Calculated properties

Task: estimate the DFT-HSE06 result for a (0001)-oriented hexagonal Na-Mg-Sn compound Na2MgSn surface (P6_3/mmc, hexagonal) (top layer Na, then MgSn, from the bulk band edges).
Answer: surface ionisation energy 2.41 eV

Task: estimate the AM05 result for the (100) surface of BiF3 (Pnma) (9.8 Å film).
Answer: surface ionisation energy 7.37 eV

Q: What does DFT-HSE06 give for a (100)-oriented tetragonal Li2SrGeS4 surface (I-42m, tetragonal) (6.5 Å thick film)?
A: The surface ionisation energy is 7.34 eV.

Q: What does DFT-HSE06 give for a (001)-oriented orthorhombic barium cadmium sulfide BaCdS2 surface (Pnma, orthorhombic) (13.8 Å thick film)?
A: The surface ionisation energy is 6.46 eV.

Task: estimate the DFT-HSE06 result for a (100)-oriented tetragonal gadolinium silver selenide GdAgSe2 surface (I4_1md, tetragonal) (top layer GdAgSe2, then GdAgSe2, from the bulk band edges).
Answer: surface ionisation energy 4.43 eV

Task: estimate the DFT-HSE06 result for the (101) surface of SrSc2S4 (Pnma) (ending in S over ScS, from the bulk band edges).
Answer: surface ionisation energy 6.42 eV

Task: estimate the DFT-r2SCAN result for a (011)-oriented Sr2InIrO6 double perovskite surface (top layer half a layer of In, then O, from the bulk band edges).
Answer: surface ionisation energy 4.54 eV

Q: What does DFT-HSE06 give for a (10-12)-oriented trigonal yttrium silver telluride YAgTe2 surface (P3m1, trigonal) (top layer Te, then Y, from the bulk band edges)?
A: The surface ionisation energy is 5.35 eV.